Calculated properties

VO2F (P1) by r2SCAN meta-GGA -> unit cell volume 99.44 Å³, number of formula units Z 2, volume per atom 12.43 Å³
TiAl4 (I4/mmm) by DFT (PBEsol) -> volume of the unit cell 160.4 Å³, number of formula units Z 2, volume per atom 16.04 Å³
MgCu2Sn2 (C2/m) by DFT (PBEsol) -> unit cell volume 197.9 Å³, number of atoms in the cell 10
ZrRuFeGe (F-43m) by SevenNet-0 (machine-learned potential) -> conventional cell volume (Z = 4) 236.6 Å³
ZrAg2In (P4mm) by DFT (PBEsol) -> unit-cell volume 76.13 Å³, number of atoms in the cell 4, volume per atom 19.03 Å³
ZnTe (P-3m1) by DFT-LDA -> volume of the unit cell 106.0 Å³, number of atoms in the cell 4
Na3Ag3As2 (R-3m) by DFT (PBEsol) -> cell volume V (hexagonal axes) 543.1 Å³, number of formula units Z 3
TaCo4Al5 (P4/mmm) by r2SCAN meta-GGA -> unit cell volume (Z = 1) 122.9 Å³
FeF2 (I4/mmm) by CHGNet 0.3.0 (machine-learned potential) -> volume of the unit cell (Z = 2) 68.71 Å³, volume per atom 11.45 Å³
ScPdCuSn (F-43m) by DFT (PBEsol) -> unit cell volume (Z = 4) 264.6 Å³
NaCdAs (P-6m2) by DFT-LDA -> unit cell volume 74.18 Å³, number of atoms in the cell 3
kagome Fe3Sn2 (R-3m) by PBE0 -> unit cell volume (hexagonal axes, 30 atoms) 518.1 Å³
Sr3Ga2O6 (R3) by HSEsol -> volume of the unit cell (hexagonal axes, Z = 9) 1570 Å³, volume per atom 15.86 Å³
AgPaSe3 (Cmcm) by r²SCAN+D4 -> unit-cell volume (20 atoms) 480.0 Å³
Co6Fe3Si3O16 (C2) by r2SCAN meta-GGA -> cell volume (Z = 2) 548.2 Å³
Hf3Os2Pd2 (I4/mmm) by DFT (PBEsol) -> cell volume 232.5 Å³, number of formula units Z 2
Sc3VO6 (R3) by r2SCAN meta-GGA -> cell volume V (hexagonal axes) 339.9 Å³, number of formula units Z 3
Pb3ZrTi2O9 (Pm) by DFT (PBEsol) -> cell volume (15 atoms) 197.6 Å³
InAlSe2 (C2/c) by r2SCAN meta-GGA -> cell volume 437.5 Å³, number of formula units Z 4
Sn3SeTe2 (P-3m1) by DFT (PBEsol) -> unit-cell volume 176.4 Å³, number of atoms in the cell 6, volume per atom 29.40 Å³
4H-SnS2 by r²SCAN+D3(BJ) -> volume of the conventional unit cell 138.0 Å³, number of formula units Z 2
tetragonal SrCuO2 by r²SCAN+rVV10 -> unit cell volume 52.37 Å³, number of atoms in the cell 4
ScGa3O6 (R3) by DFT (PBE) -> volume of the unit cell (hexagonal axes, 30 atoms) 315.5 Å³, volume per atom 10.52 Å³
BaCr2As2 (I4/mmm) by r2SCAN meta-GGA -> unit cell volume 226.1 Å³, number of formula units Z 2